Formula & Symmetry & Method & Result \\
\hline
GaAlIn2SbAs3 & No. 25 & optB88-vdW & unit cell volume 226.7 Å³; number of formula units Z 1 \\
B1 potassium hydride & - & PET-OMat-S+D3(BJ) (machine-learned potential) & unit cell volume 174.1 Å³; number of atoms in the cell 8; volume per atom 21.77 Å³ \\
pyrochlore lutetium dititanate & No. 227 & GGA-PBEsol & unit cell volume (Z = 8) 989.1 Å³ \\
Ti4AlC2Se & No. 187 & r²SCAN & unit cell volume (8 atoms) 109.8 Å³ \\